First-principles data

crystal & symmetry & case & theory & result \\
\hline
rock-salt NaBr & Fm-3m & +3% biaxial strain in the (111) plane, other dimensions held & r²SCAN & E_strained − E_unstrained 6.824 meV atom⁻¹; mean in-plane stress σ_∥ (positive = tensile) 1.365 GPa \\
Hg in 400 nm of Ga19In17N36, doped to 1e17 cm⁻³ & - & - & VASP (PBE+U) & defect level above the VBM 0.7167 eV; V_OC 1.37 V \\
trigonal LiMgIn & P3m1 & - & r2SCAN, for the best-conducting or the mean polarisation & E_pl of the lowest plasmon mode (best-conducting or average polarization) 11.30 eV \\
MoSTe & P63mc & sheet, 2 layers & r2SCAN+D3(BJ) & cleavage energy E_cl 0.66 J/m^2 \\